Simulation summary

At the PBEsol level, LaYPt4Si4 in P4mm shows a cell volume V of 173.9 Å³, a number of formula units Z of 1 and a volume per atom of 17.39 Å³. At the PET-MAD-S 1.6 (machine-learned potential) level, Mg2PtAg in Fm-3m shows a unit cell volume (Z = 4) of 265.1 Å³. According to r2SCAN+rVV10, Na2S·5H2O in Cmcm has a conventional cell volume of 674.6 Å³ and a number of formula units Z of 4. According to r²SCAN, TaV2Nb2Si10 in I4/mmm has a unit cell volume (Z = 2) of 414.1 Å³ and a volume per atom of 13.80 Å³. According to MACE-MPA-0 (machine-learned potential), Sr4WSnO8 in P4/mmm has a unit-cell volume (Z = 1) of 210.8 Å³. According to r2SCAN+rVV10, InBiO4 in Cmmm has a unit cell volume of 158.9 Å³ and a number of atoms in the cell of 12. According to SOGGA, SrLa2S2H4 in I4/mmm has a conventional cell volume (Z = 2) of 300.2 Å³. At the HSE06 level, Ag3AuIn5Sn3 in Cm shows a volume of the unit cell (24 atoms) of 591.8 Å³. According to r²SCAN, ZnIn3PTeSe3 in P1 has a cell volume (Z = 1) of 256.9 Å³ and a volume per atom of 28.54 Å³. According to HISS, Nb3MoAl2B2 in P3m1 has a volume of the conventional unit cell of 116.4 Å³, a number of formula units Z of 1 and a volume per atom of 14.55 Å³. At the r²SCAN level, AuCu2Ag in P4/mmm shows a cell volume V of 57.81 Å³ and a number of atoms in the cell of 4. At the PET-MAD-S 1.6 (machine-learned potential) level, Mg5PdAg4 in P4/mmm shows a cell volume V of 174.9 Å³ and a number of formula units Z of 1. According to HSE06, ScSbO4 in I41/a has a unit cell volume of 266.5 Å³, a number of atoms in the cell of 24 and a volume per atom of 11.11 Å³. According to r²SCAN, ThRhH5 in P-6m2 has a unit cell volume (7 atoms) of 60.13 Å³. According to r²SCAN, LaAgTi2O6 in R32 has a volume of the unit cell (hexagonal axes) of 349.8 Å³, a number of formula units Z of 3 and a volume per atom of 11.66 Å³. According to rev-vdW-DF2, Cu3HfTe4 in P-43m has a cell volume V (Z = 1) of 209.3 Å³. At the PBEsol level, Rh4Co5 in I4/mmm shows a unit cell volume (18 atoms) of 214.7 Å³. According to HSEsol, InVO4 in Cmcm has a conventional cell volume of 317.5 Å³ and a number of atoms in the cell of 24. At the HSE06 level, ordered CuS0.25Se0.25Te0.5 in P3m1 shows a volume of the unit cell (8 atoms) of 172.1 Å³. At the HSE06 level, BaSrRh4Ge2As2 in Amm2 shows a volume of the conventional unit cell of 408.7 Å³ and a number of formula units Z of 2. At the PBE level, HfNiCd in P-62m shows a unit cell volume of 155.9 Å³ and a number of formula units Z of 3. According to r2SCAN+D3(BJ), Au2AlGaS4 in I222 has a unit cell volume of 341.5 Å³ and a number of formula units Z of 2. At the r²SCAN level, CsAgF4 in Cmc21 shows a unit cell volume (Z = 4) of 513.6 Å³ and a volume per atom of 21.40 Å³. At the HSE06 level, Cu2InGaS4 in I-42m shows a unit-cell volume (16 atoms) of 324.7 Å³.